DFT results

TlZn7Be6PS13 [R3, No. 146] was studied in r2SCANh, where its conventional cell volume (hexagonal axes, 84 atoms) equals 1496 Å³. CaSn2F6 (calcium tin fluoride) [Cmc2_1, No. 36] was studied in r2SCAN+rVV10, where its conventional cell volume equals 560.2 Å³ and its number of atoms in the cell equals 36. Within r²SCAN, delta′-Ti2N [I41/amd] is found to have a conventional cell volume of 150.8 Å³, a number of atoms in the cell of 12 and a volume per atom of 12.57 Å³. Within r²SCAN, beta-quartz GeO2 [P6_222, No. 180] is found to have a conventional cell volume (Z = 3) of 147.0 Å³. Within WC, RbAlS2 (rubidium aluminum sulfide) [Ama2, No. 40] is found to have a conventional cell volume of 500.6 Å³ and a number of formula units Z of 4. CaMgTl2I6 (calcium magnesium thallium iodide) [Pm, No. 6] was studied in r2SCAN+rVV10+SOC, where its conventional cell volume (Z = 1) equals 387.6 Å³. HfNbF6 (hafnium niobium fluoride) [Fm-3m, No. 225] was studied in GGA-PBEsol (remark: doubtful: a missing or small moment may come from starting with too little spin, or none), where its conventional cell volume (Z = 4) equals 563.4 Å³. NiPO4 [Cmcm, No. 63] was studied in r2SCAN+rVV10, where its conventional cell volume (24 atoms) equals 234.0 Å³ and its volume per atom equals 9.750 Å³. RbSbS2 [P-1, No. 2] was studied in r2SCAN+rVV10, where its conventional cell volume (16 atoms) equals 468.5 Å³. Within HSE, SrCa2Au3 intermetallic [P4/mmm, No. 123] is found to have a conventional cell volume of 153.4 Å³, a number of atoms in the cell of 6 and a volume per atom of 25.56 Å³. Within GGA-PBEsol, LiInS2 (lithium indium sulfide) [P3m1, No. 156] is found to have a conventional cell volume (Z = 1) of 89.56 Å³. Within HSE, Na10CaIn8TiS20 [P2/m, No. 10] is found to have a conventional cell volume (Z = 1) of 842.4 Å³. Ga19Sn5SbO40 [Cm, No. 8] was studied in r2SCANh, where its conventional cell volume equals 1517 Å³ and its number of atoms in the cell equals 130. Sr2CdNpO6 (strontium cadmium neptunium oxide) [P2_1/c, No. 14] was studied in r2SCAN+U, where its conventional cell volume (Z = 2) equals 296.6 Å³. Within GGA-PBE, Ag4SbAs [P4mm, No. 99] is found to have a conventional cell volume of 122.4 Å³ and a number of formula units Z of 1. Within MACE-MPA-0 (machine-learned potential), ordered Cd0.5Hg0.5Te [P-4m2, No. 115] is found to have a conventional cell volume of 147.6 Å³ and a number of atoms in the cell of 4. Within r²SCAN, Ti2RhGa2 intermetallic [P4/mbm, No. 127] is found to have a conventional cell volume of 153.9 Å³ and a number of atoms in the cell of 10. Within GGA-PBEsol, HfZrV2Si4 (hafnium zirconium vanadium silicide) [Pmm2, No. 25] is found to have a conventional cell volume (8 atoms) of 122.6 Å³ and a volume per atom of 15.33 Å³. Sr2Pb2S2TeSe [Pm, No. 6] was studied in HSE, where its conventional cell volume equals 241.4 Å³ and its number of formula units Z equals 1. Within PET-OMAD-S (machine-learned potential), Ti2Rh2BiAs [P-4m2] is found to have a conventional cell volume of 108.7 Å³, a number of atoms in the cell of 6 and a volume per atom of 18.11 Å³. Within GFN1-xTB (tight binding), WS2 [P-6m2] (remark: doubtful: it relaxed to a cell whose proportions differ from the given one's by over 8%) is found to have a conventional cell volume (3 atoms) of 54.92 Å³. NbNF [Cmmm, No. 65] was studied in PET-MAD-S 1.6 (machine-learned potential), where its conventional cell volume equals 151.3 Å³ and its number of formula units Z equals 4. BiRu2O6 (bismuth ruthenium oxide) [P-31m, No. 162] was studied in r²SCAN, where its conventional cell volume (9 atoms) equals 115.2 Å³. Ag2GaAlS4 (silver gallium aluminum sulfide) [Ama2, No. 40] was studied in SevenNet-l3i5+D3(BJ) (machine-learned potential), where its conventional cell volume equals 682.0 Å³ and its number of formula units Z equals 4. half-Heusler ZrCoSb [F-43m, No. 216] was studied in vdW-DF3-opt2, where its conventional cell volume equals 222.5 Å³ and its number of formula units Z equals 4. Within r2SCAN-L, CsHO [Cmc2_1, No. 36] is found to have a conventional cell volume (Z = 4) of 219.9 Å³. Pb2La2O7 (lead lanthanum oxide) [Fd-3m, No. 227] was studied in r²SCAN, where its conventional cell volume equals 1335 Å³ and its number of formula units Z equals 8. Within rVV10, Pt3S5O [R3] is found to have a conventional cell volume (hexagonal axes, Z = 3) of 486.4 Å³ and a volume per atom of 18.01 Å³. Within r²SCAN, BaTeS3 [Pnma] is found to have a conventional cell volume of 582.0 Å³ and a number of atoms in the cell of 20. NaAu2P (sodium gold phosphide) [P4/nmm, No. 129] was studied in HSEsol, where its conventional cell volume (8 atoms) equals 167.5 Å³ and its volume per atom equals 20.94 Å³. Within r²SCAN, LaAg2F9 (lanthanum silver fluoride) [P4/nbm, No. 125] is found to have a conventional cell volume (24 atoms) of 440.6 Å³. Within r²SCAN, Ce3PbB (cerium lead boride) [Pm-3m, No. 221] is found to have a conventional cell volume of 138.1 Å³ and a number of atoms in the cell of 5.